First-principles data

Task: estimate the PET-OMat-S+D3(BJ) (machine-learned potential) result for LiK2Rb3Sb2 (#166).
Answer: volume of the unit cell (hexagonal axes) 914.4 Å³, number of atoms in the cell 24 and volume per atom 38.10 Å³

Q: What does PBE+D3(BJ) give for Mo3WTe8 (#6)?
A: The volume of the unit cell is 289.9 Å³ and the number of formula units Z is 1.

Task: estimate the r2SCAN+U result for WCoRb2Te2O12 (#12).
Answer: cell volume 502.2 Å³ and number of atoms in the cell 36

Task: estimate the MACE-MPA-0 (machine-learned potential) result for Cd6S3Se2Te (P3m1).
Answer: volume of the conventional unit cell 351.7 Å³ and number of formula units Z 1

Task: estimate the EAM (force field) result for Au7Pt (#225).
Answer: unit cell volume 535.2 Å³, number of formula units Z 4 and volume per atom 16.72 Å³

Task: estimate the r2SCAN+rVV10 result for AgGaSn2Bi4 (P3m1).
Answer: unit-cell volume (80 atoms) 2462 Å³

Q: What does PET-OMat-S (machine-learned potential) give for MnFePdNi (Pmmm)?
A: The unit cell volume (4 atoms) is 51.87 Å³.

Q: What does HSE06 give for β-BiAgSe2?
A: The cell volume V (hexagonal axes, 12 atoms) is 298.8 Å³.

Q: What does LDA give for InB3Sb4 (#8)?
A: The unit cell volume (16 atoms) is 341.1 Å³.

Q: What does PBEsol give for Cs2MnI5Br (I4mm)?
A: The conventional cell volume is 685.7 Å³ and the number of formula units Z is 2.

Task: estimate the SCAN+rVV10 result for PtTeSe (#31).
Answer: unit cell volume 135.8 Å³ and number of formula units Z 2

Task: estimate the r2SCAN result for Co3Ru2 (#12) (remark: doubtful).
Answer: unit cell volume (10 atoms) 122.4 Å³

Q: What does r2SCAN give for BiNiIn (#216)?
A: The unit cell volume is 260.3 Å³, the number of atoms in the cell is 12 and the volume per atom is 21.69 Å³.

Task: estimate the r2SCAN result for TaSn2Tl2O5 (#1).
Answer: unit cell volume 589.8 Å³, number of formula units Z 3 and volume per atom 19.66 Å³

Q: What does PBEsol give for AgGaSe2 (P42/m)?
A: The unit-cell volume (Z = 2) is 236.3 Å³.

Q: What does r2SCAN give for AlPt2LaSi (#129)?
A: The unit cell volume (10 atoms) is 188.6 Å³.